Formula	Space group	Case	Theory	E_vac − E_CBM [eV]
Ag2AlBSe4	I-4, No. 82	(101)-oriented surface, Se termination above B, from the bulk band edges	DFT-HSE06	3.92
arsenic dioxide	Pnma, No. 62	two-dimensional crystal, 1L	PBEsol+D3(BJ)	4.94
BaLaAgS3	Cmcm, No. 63	(011)-oriented surface, Ag termination above S, from the bulk band edges	DFT-HSE06	3.42
Sr3LaP3	P2_13, No. 198	(210)-oriented surface, 2 Sr termination above P, from the bulk band edges	DFT-HSE06	1.50